Calculated properties

| Crystal | Space group | Method | Remark | Result |
|---|---|---|---|---|
| Mg2Rh3Bi | P-3m1 | r2SCAN meta-GGA | - | magnetic moment per formula unit 0.00 μB |
| H4CoO2F2 | C2/m | r2SCAN meta-GGA | other calculations of this phase find no net moment | M_tot 3.00 μB per formula unit |
| HfNa3F7 | Cm | HSE06 hybrid DFT | - | total spin moment 0.00 μB/formula unit |
| Pd3B2 | Ia-3 | r2SCAN meta-GGA | - | magnetic moment 0.00 μB per formula unit |
| MnRbI2Cl | P4/mmm | r²SCAN+U+rVV10 | - | net moment per formula unit 0.00 μB |
| Al2NiMn | P4/mmm | MS0 | - | total magnetic moment per formula unit 2.30 μB |
| Cd4Al2Fe | C2/m | DFT (PBEsol) | another spin order may be lower | M_tot 1.10 μB per formula unit |
| MoFeCo4Al2 | R-3m | DFT (PBEsol) | another spin order may be lower | magnetic moment per formula unit 7.72 μB |
| InLa2Si | Amm2 | r2SCAN meta-GGA | - | magnetic moment 1.02 μB per formula unit |
| MnSrNO2 | P4/mmm | AM05 | another spin order may be lower | total magnetic moment 1.85 μB/formula unit |
| K2P | R-3m | r2SCAN meta-GGA | - | net magnetic moment 0.00 μB/formula unit |
| HoTaN2 | R-3m | r2SCAN meta-GGA | 4f moments left out | total spin moment per formula unit 0.00 μB |
| NiCo5Ge3 | P63/mcm | EV93 | another spin order may be lower | net moment 2.29 μB/formula unit |
| tantalum digermanide (TaGe2) | Fddd | r²SCAN+rVV10 | - | total magnetic moment 0.00 μB/formula unit |
| InNdLi2 | Fm-3m | SCAN | not the ground state | net moment per formula unit 3.14 μB |
| Ag3MnO4 | C2/m | r²SCAN+U | - | magnetic moment 2.21 μB per formula unit |
| Ga2Zn3K4Sb3 | P-6m2 | r²SCAN+rVV10 | - | M_tot 0.00 μB per formula unit |
| LaMn2Ga2 | I4/mmm | DFT-LDA | not the ground state | total spin moment 7.00 μB per formula unit |
| CaTi2O4-type magnesium chromite | - | r²SCAN+D3 | in its own antiferromagnetic order | magnetic moment per formula unit 0.00 μB |
| AgCl2 | C2/m | r²SCAN+rVV10 | - | M_tot per f.u. 0.00 Bohr magnetons |
| V2NbO6 | P4_2/mnm | HSE06 hybrid DFT | another spin order may be lower | magnetic moment 3.00 μB/formula unit |
| BiNaKS2 | P-1 | r²SCAN+rVV10 | - | magnetic moment per formula unit 0.00 μB |
| La2Au2InBi | Pmc21 | DFT (PBE) | - | magnetic moment 0.00 μB/formula unit |
| Ga4Co5Mn | P4/mmm | HSEsol | - | magnetic moment per formula unit 8.39 μB |